DFT results

| compound | symmetry | system | method | result |
|---|---|---|---|---|
| P4/nmm TaMoN(001) on Fm-3m SrTe(100) | - | - | r2SCAN+rVV10 | d_min (film–substrate) 2.93 angstrom; interfacial dipole shift 0.0455 eV |
| TiNb5 | Cmmm | (100) surface, 9.2 Å film | DFT-r2SCAN | DOS near E_F (about ±0.2 eV) 1.388 states/eV per atom |
| In4B2As5Sb | P3m1 | - | BEEF-vdW | cell volume per atom 25.7 A^3/atom |
| titanium nickel antimonide (Ti2Ni9Sb) | P4/mmm | - | DFT-r2SCAN | Ti 3d contribution to N(E_F) in states per eV per Ti atom 0.29; Ni 3d contribution to N(E_F) in states per eV per Ni atom 0.33; Sb 5s contribution to N(E_F) in states per eV per Sb atom 0.011; Sb 5p contribution to N(E_F) in states per eV per Sb atom 0.62 |
| Sc3PtZn2 | P-3m1 | - | DFT-r2SCAN | formation energy -0.74 eV/atom |
| Ca3P2S8 | P-3m1 | - | r2SCAN shifted to the HSE06 gap | computed absorption onset relative to the band gap 1.05 eV; direct optical absorption onset E_onset at 10 μm⁻¹ 4.15 eV; optical absorption coefficient for vertical transitions at a wavelength of 589 nm 0.00 per μm; ideal PCE at 0.5 μm absorber thickness (direct transitions only) 1.6 % |
| titanium gallium oxide (Ti2GaO) | P63/mmc | (10-10) surface | DFT-r2SCAN | work function 3.53 eV |
| scandium hafnium nitride (Sc3HfN4) | Cmmm | - | DFT-r2SCAN | modulus of rigidity 181 GPa; Young's modulus E 430 GPa |
| intermetallic Pd4Cu7Ag | P-1 | - | DFT-r2SCAN | EFG tensor eigenvalue V_zz for Ag -4.10 ×10²¹ V/m²; Ag quadrupolar asymmetry parameter η_Q 0.75 |
| SrRuIrGa2 | I-4m2 | - | DFT-r2SCAN | L* 73; CIE 1976 a* coordinate 1; colour coordinate b* 1; colour coordinate C* (CIELAB) 1 |
| rhombohedral boron carbide | - | - | DFT-r2SCAN | density-of-states mass of conduction electrons 4.0 m0; conduction-band effective DOS at room temperature 2e+20 cm⁻³; ΔE to next CB 0.60 eV; hole eff. mass 0.72 m0; valence-band density-of-states effective mass 4.1 m0; N_v at room temperature 2.1e+20 cm⁻³ |
| cesium potassium iron oxide (Cs2K4Fe2O5) | C2/m | - | DFT-HSE06 | computed direct band gap 3.18 eV |